DFT results

r²SCAN gives Fe6MgSc12 (space group #204) a mean Bader basin volume V_Bader of Sc of 15.6 Å^3, a mean Bader basin volume V_Bader of Mg of 36.4 Å^3 and a mean Bader basin volume V_Bader of Fe of 26.5 Å^3.
r2SCAN shifted to the HSE06 gap with spin–orbit coupling predicts that TlRbB2Cl8 (space group #147) has a long-wavelength index of refraction of 1.72, an optical permittivity ε_opt of 2.97, a refractive index n (λ = 589 nm) of 1.75, a birefringence Δn at long wavelengths of 0.010, a birefringence Δn at 589 nm of 0.012 and an Abbe number (νd) of 40.
vdW-DF2 predicts that the GaCu2Ca2(100) surface (space group #15) (13.7 Å thin film) (remark: doubtful: it includes the strain energy of another functional's geometry) has a surface energy σ of 0.62 J/m^2.
r2SCAN+rVV10 predicts that cubic Rb2S (T = 300 K) has a percentage ratio of third-order to harmonic forces under classical thermal sampling of 29, a four-phonon scattering as a percentage of all scattering of heat-carrying phonons of 18 and a coherences' conductivity κC as a percentage of total lattice thermal conductivity of 2.
r²SCAN predicts that La2Co2AlC (space group Immm) has a C-site Vzz of -3.20 ×10²¹ V/m² and an EFG asymmetry (C) of 0.01.
r²SCAN predicts that CsKCl2O8 (space group #166) has a mean Bader basin volume V_Bader of Cs of 36.1 Å^3, a mean Bader basin volume V_Bader of K of 19.3 Å^3, a mean Bader basin volume V_Bader of Cl of 5.4 Å^3 and a mean Bader basin volume V_Bader of O of 17.1 Å^3.
r²SCAN gives the (10-1) surface of Hf5NbN6 (space group C2/m) an electron work function of 2.19 eV.
r²SCAN gives YCo2In (space group Pmma) a density of 7.35 g/cm^3, an E_hull (compound itself excluded from the hull) of 23 meV atom⁻¹, an energy of cohesion of 4.29 eV/atom and a total DOS at the Fermi energy of 0.56 per eV per atom.
r²SCAN gives Mn6FeIr3Ga2 (space group I-4m2) a ΔHf of -0.40 eV/atom.
PBEsol predicts that SnC (space group #11) (under an applied pressure of 2.5 GPa) has a volume per atom of 15.5 Å³ per atom.
r²SCAN predicts that InIr2Sr8 (space group #12) has a volume magnetization μ0M of 0.022 T and a spin polarisation at the Fermi level of 0.0 %.
LDA gives ordered SnSe0.6Te0.4 (space group #12) (at the lattice parameters of Pb5Se3Te2) a calculated bandgap of 0.00 eV.
r²SCAN predicts that Ni3La2Si2 (space group #14) has an imaginary dielectric function ε2 (interband only) at 3 eV of 12 and an imaginary dielectric function ε2 (interband only) at 5 eV of 7.4.
r²SCAN gives Mo15Nb (space group #221) a ΔHf of -0.03 eV/atom.
r2SCAN+rVV10 shifted to the HSE06 gap predicts that C5H4CuNS (space group #15) has a direct absorption onset at α = 1 μm⁻¹ of 2.82 eV, a calculated E_onset − Eg of 0.03 eV, a direct absorption onset at α = 10 μm⁻¹ of 2.86 eV, a direct-transition absorption coefficient α(589 nm) of 0.00 per μm and an ideal solar conversion efficiency of a 0.5 micron thick PV cell without phonon-assisted absorption of 6.7 %.
r2SCAN+rVV10 shifted to the HSE06 gap gives NbSn2Cl8 (space group #12) a refractive index n for 589 nm light polarised almost normal to the a–b plane of 2.13, a refractive index n at 11° from [100] (λ = 589 nm) of 2.20 and a refractive index n at 8° from [010] (λ = 589 nm) of 2.30.